## Ta3AlC2 MAX phase
r2SCAN meta-GGA results
volume of the conventional unit cell: 158.4 Å³
number of atoms in the cell: 12

## tungsten trisulfide (WS3) (Pm-3m)
GFN1-xTB (tight binding) results
volume of the conventional unit cell: 101.8 Å³
number of atoms in the cell: 4

## InV(PO4)2 (C2/m)
r²SCAN+U results
volume of the conventional unit cell (24 atoms): 274.8 Å³
volume per atom: 11.45 Å³

## BaRhAl4Si2 (P4/mmm)
MS2 results
volume of the conventional unit cell (8 atoms): 150.0 Å³

## La2AcNi6B6C3 (I4/mmm)
r2SCAN meta-GGA results
volume of the conventional unit cell (36 atoms): 427.3 Å³

## Ge2Sc2Se2Te3 (Cm)
DFT (PBEsol) results
volume of the conventional unit cell: 467.6 Å³
number of formula units Z: 2
volume per atom: 25.98 Å³

## C9H8INO2S (P-1)
r²SCAN+rVV10 results
volume of the conventional unit cell: 517.0 Å³
number of formula units Z: 2

## Ca3PdAs4 (Immm)
PET-OMAD-S (machine-learned potential) results
volume of the conventional unit cell: 377.0 Å³
number of formula units Z: 2

## NbPdCu4 (F-43m)
r2SCAN meta-GGA results
volume of the conventional unit cell (24 atoms): 309.4 Å³

## CdAl2SnO6 (P-3m1)
MACE-MPA-0+D3(BJ) (machine-learned potential) results
volume of the conventional unit cell (Z = 1): 116.5 Å³

## TiGeSiN4 (Cm)
DFT (PBEsol) results
volume of the conventional unit cell: 270.6 Å³
number of atoms in the cell: 28
volume per atom: 9.665 Å³

## V2OsO6 (P42/mnm)
PBE+U results
volume of the conventional unit cell (18 atoms): 192.4 Å³

## Ba2NbSnO6 (Fm-3m)
DFT (PBEsol) results
volume of the conventional unit cell: 589.6 Å³
number of atoms in the cell: 40

## Cs3SbBr6 (Fm-3m)
r2SCAN meta-GGA results
volume of the conventional unit cell (40 atoms): 1868 Å³

## Li3AgGe (R3m)
r²SCAN+rVV10 results
volume of the conventional unit cell (hexagonal axes, 15 atoms): 228.0 Å³

## Pb2SnTiO6 (Pmm2)
MACE-MPA-0 (machine-learned potential) results
volume of the conventional unit cell (Z = 1): 148.1 Å³